| Crystal | Space group | Theory | Result |
|---|---|---|---|
| VFe4Zn | F-43m | DFT (r2SCAN) | interband part of Im ε(ω) at a photon energy of 3 eV 18; interband part of Im ε(ω) at a photon energy of 5 eV 7.0 |
| Ba5Ga5Bi intermetallic | P-6m2 | DFT (r2SCAN) | interband part of Im ε(ω) at a photon energy of 0.5 eV 18; interband part of Im ε(ω) at a photon energy of 0.75 eV 11; interband part of Im ε(ω) at a photon energy of 1 eV 22; interband part of Im ε(ω) at a photon energy of 1.25 eV 28; interband part of Im ε(ω) at a photon energy of 1.5 eV 29; interband part of Im ε(ω) at a photon energy of 2 eV 17 |